Simulation summary

CuLaS₂SeSr (Cmcm, #63)
functional: r²SCAN+rVV10
cell volume (Z = 4): 594.2 Å³

Pt4Cu5Ge (P-1)
functional: PET-OMat-S (machine-learned potential)
cell volume (Z = 1): 137.1 Å³
volume per atom: 13.71 Å³

Br₄K₂Mg (I4/mmm, #139)
functional: r²SCAN
unit-cell volume: 456.8 Å³
number of formula units Z: 2

In₂Li (P3̄m1, #164)
functional: GGA-PBE
unit cell volume (3 atoms): 69.25 Å³
volume per atom: 23.08 Å³

Ga3AlP3Sb (Cm)
functional: HSE
unit-cell volume: 357.4 Å³
number of atoms in the cell: 16

ordered W₀.₂₅Mo₀.₇₅Te₂ (P6̄m2, #187)
functional: rev-vdW-DF2
unit-cell volume (12 atoms): 304.6 Å³

LuInTe3 (Cmc21)
functional: rev-vdW-DF2
conventional cell volume (20 atoms): 696.0 Å³
volume per atom: 34.80 Å³

Ce₂FeGe₄ (Amm2, #38)
functional: GGA-PBEsol
unit cell volume (Z = 2): 272.2 Å³
volume per atom: 19.44 Å³

Ag2O (P42/mnm)
functional: r²SCAN
cell volume V (6 atoms): 94.68 Å³

P₂PaPd₂Sr (P3̄m1, #164)
functional: r²SCAN
cell volume: 123.1 Å³
number of formula units Z: 1

CdS₂Zn (R3m, #160)
functional: GGA-PBEsol
unit cell volume (hexagonal axes): 263.1 Å³
number of formula units Z: 3

Au₄La₅YZn₂ (I4mm, #107)
functional: r²SCAN+SOC
unit cell volume: 623.1 Å³
number of formula units Z: 2
volume per atom: 25.96 Å³

AsNiPZr₂ (P6₃/mmc, #194)
functional: PET-OMat-S (machine-learned potential)
unit cell volume (Z = 2): 170.3 Å³
volume per atom: 17.03 Å³

A15 V3Ga (Pm-3n)
functional: AM05
cell volume V: 105.3 Å³
number of atoms in the cell: 8

AuCu₂S₄Si (I4̄2m, #121)
functional: r²SCAN
unit cell volume (16 atoms): 296.5 Å³

Ga₃Sr₂ (Cmcm, #63)
functional: MACE-MPA-0 (machine-learned potential)
unit cell volume: 567.2 Å³
number of formula units Z: 4
volume per atom: 28.36 Å³

CNTaTi (R3̄m, #166)
functional: r²SCAN
unit cell volume (hexagonal axes): 249.8 Å³
number of formula units Z: 6

Br₅ClCsInZn (P1, #1)
functional: HSE
cell volume (Z = 1): 332.2 Å³

Ba2CuWO6 (I4/mmm)
functional: r²SCAN
unit cell volume: 269.6 Å³
number of formula units Z: 2

HfRu₂Si (P4/mmm, #123)
functional: MS0
cell volume: 57.46 Å³
number of atoms in the cell: 4

S₂Sn (P6₃/mmc, #194)
functional: r²SCAN+rVV10
unit-cell volume: 154.8 Å³
number of atoms in the cell: 6

tetragonal AsCu₃S₄
functional: HSEsol
unit cell volume: 283.8 Å³
number of atoms in the cell: 16

KScIn2Br6 (R3)
functional: GGA-PBEsol
cell volume V (hexagonal axes): 1036 Å³
number of formula units Z: 3

Li₅O₈Si₂V (C2, #5)
functional: r²SCAN+U
volume of the unit cell: 335.4 Å³
number of atoms in the cell: 32